Simulation summary

At the r2SCAN meta-GGA level, RbScO2 [R-3m] shows a mass per unit volume of 4.60 g/cm³, an E_compound − E_competing phases of -24 meV per atom and an E_coh of 5.55 eV/atom.
According to r2SCAN meta-GGA, Mg5Zn2Al [P63/mmc] has an ε_1 at 633 nm of -31 and a dielectric loss factor ε″ at 633 nm wavelength of 44.
At the HSE06 hybrid DFT level, AgCuSiTe3 [Cc] shows a calculated band-gap energy of 0.87 eV.
According to PBE0, the lithium–vacancy complex (LiZn–VZn) in wurtzite zinc monoxide [P63mc] has a (3−/2−) CTL above the VBM of 2.39 eV.
According to HSE06 hybrid DFT, Mg2CdZnO4 [P-4m2] has a calculated direct gap E_g,dir of 2.920 eV and a hole conductivity effective mass (directional harmonic mean) of 0.929 m_e.
At the r2SCAN meta-GGA level, CsRu(SO4)2 [C2/m] shows a calculated band-gap energy of 0.76 eV.
According to r2SCAN+rVV10, Nb3Sn(100) (Pm-3n) deposited on CaGeN2(001) (I-42d) (remark: this method failed a lab check: work of separation) has a work of interfacial separation of 3.37 J/m².
According to HSE06 hybrid DFT, YAg2Pb2 [I4/mmm] has a formation energy from the elements of -0.15 eV/atom.
At the r2SCAN meta-GGA level, Ti2Co2Ni2GaAl [P-4m2] shows a formation energy from the elements of -0.58 eV/atom.
At the r2SCAN meta-GGA level, MgRhIn5 [P4/mmm] shows a ρλ product along the least favorable axis of 13.2 ×10⁻¹⁶ Ω m².
At the r2SCAN with HSE06 band edges level, largely disordered Cr3Sr on amorphous Al2O3 with 2 O/nm² between them (remark: a learned potential made the glass; doubtful) shows a p-type Schottky barrier of 5.096 eV.
According to r2SCAN meta-GGA, NdIr2B2 [Fddd] (remark: without LO-TO splitting) has a top zone-centre optical mode of 811 cm^-1.